Calculated properties

Within r2SCAN+rVV10, AgSb3 (R-3m) (remark: metallic, and in good metals electrons carry most of the heat) is found to have a Pugh's ductility index (B/G) of 2.66, a longitudinal sound velocity vL of 3.72 km/s, a transverse wave speed cT of 1.86 km/s, an average sound velocity of 2.09 km/s, a Debye temperature θD of 210 K and a lower limit of lattice thermal conductivity of 0.47 W/m·K.

monoclinic Co2O5P (C2/c) was studied in r2SCAN+U, where its Pugh's ductility index (B/G) equals 3.08, its longitudinal sound velocity vL equals 7.26 km/s, its transverse wave speed cT equals 3.45 km/s, its average sound velocity equals 3.89 km/s, its Debye temperature θD equals 524 K and its lower limit of lattice thermal conductivity equals 1.6 W/m·K.

monoclinic Pt2Pd3Fe2 (C2/m) was studied in DFT (r2SCAN) (remark: metallic, and in good metals electrons carry most of the heat), where its Pugh's ductility index (B/G) equals 2.84, its longitudinal sound velocity vL equals 4.63 km/s, its transverse wave speed cT equals 2.27 km/s, its average sound velocity equals 2.54 km/s, its Debye temperature θD equals 311 K and its lower limit of lattice thermal conductivity equals 0.86 W/m·K.

monoclinic Zn2Au8Ca (C2/m) was studied in DFT (r2SCAN) (remark: metallic, and in good metals electrons carry most of the heat), where its Pugh's ductility index (B/G) equals 4.46, its longitudinal sound velocity vL equals 3.09 km/s, its transverse wave speed cT equals 1.28 km/s, its average sound velocity equals 1.45 km/s, its Debye temperature θD equals 166 K and its lower limit of lattice thermal conductivity equals 0.46 W/m·K.

rhombohedral Mn3N2 (R-3c) was studied in DFT (r2SCAN), where its Pugh's ductility index (B/G) equals 1.55, its longitudinal sound velocity vL equals 5.79 km/s, its transverse wave speed cT equals 3.41 km/s, its average sound velocity equals 3.78 km/s, its Debye temperature θD equals 510 K and its lower limit of lattice thermal conductivity equals 1.4 W/m·K.

tetragonal AuPd2Y2 (P4/mbm) was studied in DFT (r2SCAN) (remark: metallic, and in good metals electrons carry most of the heat), where its Pugh's ductility index (B/G) equals 4.15, its longitudinal sound velocity vL equals 3.78 km/s, its transverse wave speed cT equals 1.61 km/s, its average sound velocity equals 1.82 km/s, its Debye temperature θD equals 197 K and its lower limit of lattice thermal conductivity equals 0.51 W/m·K.

Within DFT (r2SCAN), orthorhombic ordered Hf1.5Zr0.5Ge (Fmm2) (remark: metallic, and in good metals electrons carry most of the heat) is found to have a Pugh's ductility index (B/G) of 1.38, a longitudinal sound velocity vL of 4.96 km/s, a transverse wave speed cT of 3.01 km/s, an average sound velocity of 3.32 km/s, a Debye temperature θD of 368 K and a lower limit of lattice thermal conductivity of 0.85 W/m·K.

Within DFT (r2SCAN), monoclinic Ni2Y2Si (C2/c) (remark: metallic, and in good metals electrons carry most of the heat) is found to have a Pugh's ductility index (B/G) of 2.74, a longitudinal sound velocity vL of 5.08 km/s, a transverse wave speed cT of 2.51 km/s, an average sound velocity of 2.82 km/s, a Debye temperature θD of 322 K and a lower limit of lattice thermal conductivity of 0.83 W/m·K.

Within DFT (r2SCAN), La4Ag2ZnAl (R-3m) (remark: metallic, and in good metals electrons carry most of the heat) is found to have a Pugh's ductility index (B/G) of 3.09, a longitudinal sound velocity vL of 3.36 km/s, a transverse wave speed cT of 1.60 km/s, an average sound velocity of 1.79 km/s, a Debye temperature θD of 177 K and a lower limit of lattice thermal conductivity of 0.40 W/m·K.

Within r2SCAN+U, monoclinic CoCu2SiO5 (C2/m) is found to have a Pugh's ductility index (B/G) of 2.85, a longitudinal sound velocity vL of 6.23 km/s, a transverse wave speed cT of 3.05 km/s, an average sound velocity of 3.42 km/s, a Debye temperature θD of 452 K and a lower limit of lattice thermal conductivity of 1.4 W/m·K.

Within DFT (r2SCAN), rhombohedral GdRbO2 (R-3m) is found to have a Pugh's ductility index (B/G) of 1.74, a longitudinal sound velocity vL of 4.78 km/s, a transverse wave speed cT of 2.73 km/s, an average sound velocity of 3.03 km/s, a Debye temperature θD of 346 K and a lower limit of lattice thermal conductivity of 0.84 W/m·K.

rhombohedral RhAgSe2 (R-3m) was studied in DFT (r2SCAN), where its Pugh's ductility index (B/G) equals 4.28, its longitudinal sound velocity vL equals 3.93 km/s, its transverse wave speed cT equals 1.66 km/s, its average sound velocity equals 1.88 km/s, its Debye temperature θD equals 198 K and its lower limit of lattice thermal conductivity equals 0.51 W/m·K.

YMgPt6 (P4/mmm) was studied in DFT (r2SCAN) (remark: metallic, and in good metals electrons carry most of the heat), where its Pugh's ductility index (B/G) equals 2.57, its longitudinal sound velocity vL equals 4.24 km/s, its transverse wave speed cT equals 2.15 km/s, its average sound velocity equals 2.41 km/s, its Debye temperature θD equals 283 K and its lower limit of lattice thermal conductivity equals 0.74 W/m·K.

Within DFT (r2SCAN), β-ZnP2O6 is found to have a Pugh's ductility index (B/G) of 2.02, a longitudinal sound velocity vL of 4.31 km/s, a transverse wave speed cT of 2.36 km/s, an average sound velocity of 2.63 km/s, a Debye temperature θD of 331 K and a lower limit of lattice thermal conductivity of 0.90 W/m·K.

YZrPt6 (P4/mmm) was studied in DFT (r2SCAN) (remark: metallic, and in good metals electrons carry most of the heat), where its Pugh's ductility index (B/G) equals 2.33, its longitudinal sound velocity vL equals 4.43 km/s, its transverse wave speed cT equals 2.32 km/s, its average sound velocity equals 2.59 km/s, its Debye temperature θD equals 302 K and its lower limit of lattice thermal conductivity equals 0.77 W/m·K.

Within r2SCAN+U, rhombohedral WCrF6 (R-3) is found to have a Pugh's ductility index (B/G) of 1.28, a longitudinal sound velocity vL of 3.44 km/s, a transverse wave speed cT of 2.12 km/s, an average sound velocity of 2.34 km/s, a Debye temperature θD of 297 K and a lower limit of lattice thermal conductivity of 0.78 W/m·K.